Calculated properties

crystal & symmetry & system & method & remark & result & measured \\
\hline
monoclinic AuIn$_{8}$Sn$_{2}$ & C2/m, monoclinic & - & r²SCAN & - & bare plasma frequency ω$_{pl}$ 6.30 eV; rms electron group velocity at E$_{F}$ 9.89 ×10⁵ m/s; product of electrical resistivity ρ and carrier mean free path λ 13.1 ×10⁻¹⁶ Ω m²; smallest intraband plasma frequency 5.29 eV; highest plasma frequency ω$_{p}$ in any direction 7.11 eV; ρ × λ (best axis) 10.5 ×10⁻¹⁶ Ω m² & - \\
orthorhombic YbAgGa$_{2}$ & Pnma, orthorhombic & - & r²SCAN & - & electric field gradient (EFG) V$_{zz}$ at silver nuclei 3.80 ×10²¹ V/m²; quadrupole asymmetry parameter for silver 0.06 & - \\
tetragonal La$_{2}$InO$_{2}$ & I4/mmm, tetragonal & - & r²SCAN shifted to the HSE06 gap & - & refractive index in the long-wavelength limit 6.22; high-frequency dielectric constant 38.7; refractive index n (λ = 589 nm) 2.33; Δn (long-wavelength limit) 4.145; birefringence at 589 nm 1.284; optical absorption edge at 1 μm⁻¹ (direct transitions only) 0.27 eV & - \\
LaBi2O4Br & P4/mmm & - & r²SCAN & - & electric field gradient (EFG) V$_{zz}$ at bromine nuclei 0.57 ×10²¹ V/m²; quadrupole asymmetry parameter for bromine 0.00; Br quadrupolar coupling constant C$_{Q}$ (absolute value) 4.26 MHz; highest zero-field quadrupole resonance frequency of the Br nuclei 2.13 MHz & - \\
Lu2TiO5 & C2/c & - & GGA-PBEsol & without LO-TO splitting & maximum zone-center phonon frequency (no LO-TO splitting) 706 cm-1 & - \\
orthorhombic Ge$_{2}$Se$_{3}$ & Cmcm, orthorhombic & start: r²SCAN & GW (G₀W₀@r²SCAN) & - & calculated VBM–CBM gap 1.9 eV & Ge2Se3 (amorphous): optical gap 1.8 eV \\
tetragonal Rh$_{3}$IrZn$_{2}$ & P4/mmm, tetragonal & - & r²SCAN & - & real part of the relative permittivity at 633 nm -13; absorptive part ε$_{2}$ of the complex permittivity for 633 nm light 30 & - \\
tetragonal CoRuAl$_{2}$ & P4/mmm, tetragonal & - & r²SCAN & - & electric field gradient (EFG) V$_{zz}$ at cobalt nuclei 1.98 ×10²¹ V/m²; quadrupole asymmetry parameter for cobalt 0.90; Co quadrupolar coupling constant C$_{Q}$ (absolute value) 20.1 MHz; highest zero-field quadrupole resonance frequency of the Co nuclei 3.93 MHz; electric field gradient (EFG) V$_{zz}$ at ruthenium nuclei -1.09 ×10²¹ V/m²; quadrupole asymmetry parameter for ruthenium 0.93 & - \\
orthorhombic Sr$_{3}$Ga$_{2}$Ge$_{2}$ & Immm, orthorhombic & - & r²SCAN & - & elastic modulus c$_{44}$ 28.0 GPa; elastic modulus c$_{55}$ 31.7 GPa; elastic modulus c$_{66}$ 38.1 GPa & - \\
Ti2AgZn & P4/mmm & - & r²SCAN & - & Ti 3d orbital occupancy per atom 3.1; centre of gravity of the occupied Ti 3d states with respect to the Fermi energy -1.35 eV; Ag 4d orbital occupancy per atom 9.7; centre of gravity of the occupied Ag 4d states with respect to the Fermi energy -5.30 eV; Zn 3d orbital occupancy per atom 9.9; centre of gravity of the occupied Zn 3d states with respect to the Fermi energy -7.16 eV & - \\
tetragonal VW$_{5}$Mo$_{2}$ & I4/mmm, tetragonal & - & r²SCAN & - & bulk modulus 296 GPa & - \\
monoclinic Sr$_{5}$Cr$_{2}$N$_{6}$ & C2/c, monoclinic & - & r²SCAN & - & average on-site force constant of Sr 105 N/m; average on-site force constant of Cr 457 N/m; average on-site force constant of N 170 N/m & - \\
orthorhombic Sr$_{3}$In$_{2}$P$_{4}$ & Pnnm, orthorhombic & In-on-P antisite, 4g site at (0.25, 0.83, 0), under growth conditions most favorable to the defect & r²SCAN+rVV10 with HSE06 band edges & - & formation energy in the -2 charge state with the Fermi level at the valence band maximum 4.15 eV & - \\
TiPtGa2 & Cmcm & - & r²SCAN & - & real part of the relative permittivity at 633 nm 6.4; absorptive part ε$_{2}$ of the complex permittivity for 633 nm light 23 & - \\
tetragonal CaAu$_{4}$Bi$_{4}$ & I4/m, tetragonal & - & GGA-PBEsol & - & min. optical phonon freq. at Γ (imag. as negative) 31.05 cm-1 & - \\
amorphous Al$_{0.25}$Hf$_{0.125}$O$_{0.625}$ & - & Ir substitutional on Al, site average & HSE & this method missed its lab check; a learned potential made the glass & vertical (Franck–Condon) +2 → +1 transition level above the VBM 2.64 eV; unrelaxed charge transition level, energy below E$_{CBM}$, +2 → +1 in the +2 geometry 3.09 eV; vertical (Franck–Condon) +1 → +2 transition level above the VBM 0.20 eV; unrelaxed charge transition level, energy below E$_{CBM}$, +1 → +2 in the +1 geometry 5.53 eV; vertical (Franck–Condon) +1 → 0 transition level above the VBM 3.32 eV; unrelaxed charge transition level, energy below E$_{CBM}$, +1 → 0 in the +1 geometry 2.41 eV & - \\
monoclinic Rb$_{3}$KNp$_{2}$Se$_{6}$ & C2/m, monoclinic & - & r²SCAN+rVV10 shifted to the HSE06 gap & - & refractive index at 589 nm at 13° to the c axis 2.32; RI at 589 nm (along b) 2.81; n(589 nm) at 29° from the a axis 2.82 & - \\
UAg2Na2S4 & C2/m, monoclinic & - & r²SCAN & - & saturation magnetization 0.12 T & - \\
ThNiIn & P-62m & - & r²SCAN & - & d$_{NN}$(Ni–In) 2.73 angstrom; d$_{NN}$(Th–Ni) 3.02 angstrom & - \\
CuSiSbS & R3m & - & GGA-PBEsol & - & median optical transition energy E$_{med}$ 3.306 eV & - \\
monoclinic Fe$_{2}$IrRh$_{3}$Pt$_{3}$ & Cm, monoclinic & - & GGA-PBEsol & not the ground state & shortest bond length from Rh to its first coordination sphere 2.618 angstrom; longest Rh bond length in the first coordination shell 2.748 angstrom & - \\
monoclinic Ti$_{7}$Bi$_{3}$ & C2/m, monoclinic & - & r²SCAN & - & avg. Bader vol. (Ti) 14.9 Å3; avg. Bader vol. (Bi) 30.1 Å3 & - \\
BaEu2Mn2O7 & Cmcm & - & r²SCAN+U & - & ρλ figure of merit along the worst transport axis 64.7 ×10⁻¹⁶ Ω m²; current spin polarization 100 % & - \\
monoclinic Ti$_{4}$Os$_{5}$Ge & P2$_{1}$/m, monoclinic & (12$\bar{2}$) slab & r²SCAN & - & work function φ 4.7 eV & - \\
orthorhombic BiCoO$_{3}$ & Pnma, orthorhombic & j: 0.3, double counting: following, bands: pbesol, kelvin: 600 & PBEsol+DMFT at 600 K with J = 0.3 eV & - & smaller of the magnetic-ion shares of the valence and conduction band edge states in DMFT, taken as 0 when no gap exists or a wide band sets it 0.00 % & - \\
rhombohedral Sr$_{2}$AgSi & R3m, rhombohedral & - & r²SCAN+rVV10 & - & wavelength of the reflectance dip 660 nm; reflectance at the dip minimum 36 % & - \\
hexagonal K$_{3}$P & P6$_{3}$/mmc, hexagonal & (10$\bar{1}$1) slab, K termination above 2 K, from the bulk band edges & r²SCAN+rVV10 & - & CBM depth below vacuum 1.4 eV & - \\
monoclinic V$_{4}$W$_{5}$ & C2/m, monoclinic & - & PET-OMat-S (machine-learned potential) & - & min. optical phonon freq. at Γ (imag. as negative) 108.7 cm-1 & - \\
Ba3La & P-6m2 & - & r²SCAN & - & d$_{NN}$(Ba–La) 4.15 angstrom; shortest Ba–Ba distance 4.30 angstrom & - \\
orthorhombic Hf$_{3}$NiPt$_{2}$GaAl$_{2}$ & Amm2, orthorhombic & - & r²SCAN & - & Hf 5d partial density of states at the Fermi level per eV per Hf atom 0.27; Ni 3d partial density of states at the Fermi level per eV per Ni atom 0.15; Pt 5d partial density of states at the Fermi level per eV per Pt atom 0.12; Ga 4s partial density of states at the Fermi level per eV per Ga atom 0.015; Ga 4p partial density of states at the Fermi level per eV per Ga atom 0.11; Al 3p partial density of states at the Fermi level per eV per Al atom 0.097 & - \\
Ca2LaZn2 & P4/mbm & - & r²SCAN & - & La 5d orbital occupancy per atom 3.2; centre of gravity of the occupied La 5d states with respect to the Fermi energy -1.22 eV; La 4f orbital occupancy per atom 0.1; centre of gravity of the occupied La 4f states with respect to the Fermi energy -0.77 eV; Zn 3d orbital occupancy per atom 10; centre of gravity of the occupied Zn 3d states with respect to the Fermi energy -7.36 eV & - \\
cubic Zr$_{6}$Co$_{23}$ & Fm$\bar{3}$m, cubic & - & r²SCAN & - & ratio of absorption cross-section to particle volume for a small sphere suspended in water at wavelengths of 400 to 700 nm 11 μm²/μm³; ratio of absorption cross-section to particle volume for a small sphere suspended in water at wavelengths of 700 to 1350 nm 3.6 μm²/μm³ & - \\